DFT results

## RhCo2Ni2Al5 (P4/mmm), (110) surface, 4.0 Å film
PBEsol+DMFT results
electronic heat capacity coefficient: 56.54 mJ/(mol K²)

## CaCo2GeSi (#107)
DFT (r2SCAN) results
E_above_hull: 19 meV per atom
E_coh: 4.49 eV atom⁻¹
DOS(EF): 0.33 per eV per atom
band value of the electronic specific heat coefficient: 3.85 mJ/(mol K²)
density: 5.61 g cm⁻³